Computed values

compound  space group  case  functional  mean IS (vs. InSb) [mm/s]
Sb2Se  No. 164  recoil-free γ-ray resonance absorption by antimony-121  r²SCAN+rVV10  -4.19
Sb2Te2S  No. 62  recoil-free γ-ray resonance absorption by antimony-121  r²SCAN+rVV10  -5.11
BaCu2Sb2  I4/mmm  121Sb Mössbauer spectrum  r²SCAN  0.38
Sr2Pd4SnSb3  No. 115  recoil-free γ-ray resonance absorption by antimony-121  r²SCAN  0.91